We ran r²SCAN on the lanthanum magnesium nitride La₈MgN₅ [C2/m, no. 12] (remark: metallic, and in good metals electrons carry most of the heat) and found that its κL,min is 0.56 W/m-K.